First-principles data

GaPtY [Pnma]
functional: DFT (r2SCAN)
heat of formation: -1.20 eV atom⁻¹

CuCaSrGe2Si [Fmmm]
functional: DFT (r2SCAN)
elastic constant C44: 33.7 GPa
elastic constant C55: 66.0 GPa
elastic constant C66: 37.7 GPa

Gd5As2O10Br [C2/m], 155Gd Mössbauer spectrum
functional: DFT (r2SCAN)
average Mössbauer isomer shift (IS) referenced to a source in a matrix of SmPd3: 0.54 mm/s

Zn2Rh2MgLi [P1]
functional: DFT (r2SCAN)
average volume per atom: 13.8 Å3/atom

CaIrB [P-6m2]
functional: LDA (VWN)
electronic density of states near the Fermi level (within about 0.2 eV): 0.343 states/eV per atom
average Fermi velocity: 5.437 10⁵ m/s

pilsenite (Bi4Te3) [R-3m], (11-20) surface plane, slab thickness = 11.2 Å
functional: DFT (LDA)
remark: doubtful: it includes the strain energy of another functional's geometry
surface energy: 0.57 J m-2

Pt5Rh [Cmmm]
functional: PET-OMat-S (machine-learned potential)
lowest optical-branch frequency at the BZ center (negative for an imaginary mode): 94.06 1/cm

A15 GaV3
functional: DFT (r2SCAN)
net magnetization: 0.00 μB/atom

Tm2PbSe4 [Pnma]
functional: r2SCAN+rVV10
remark: 4f levels left out
E_above_hull: 7 meV per atom
mass density: 7.70 g cm⁻³
formation energy E_f calculated with spin–orbit coupling (SOC): -1.708 eV atom⁻¹
measured: density = 7.594 g/cm³ (orthorhombic, calculated from X-ray cell)

LaSnO, (100) film, about 10 Å thick (on the ordered crystal's own axes), with Lu for the outermost La
functional: PBEsol+U
calculated bandgap: 0.00 eV

RuPb2F8 [C2/m]
functional: DFT (r2SCAN)
average spin moment per Ru atom including induced moments: 2 μ_B

FeLiO2 [Pna21]
functional: r2SCAN+U
max. atomic moment: 3.71 μ_B
magnetic polarization J: 0.00 T
energy by which FM order is favored over the best competing order: -252 meV per magnetic atom
measured: FeLiO2 (tetragonal, I41/amd): ordered moment = 4.5 μB (for Fe, 77 K)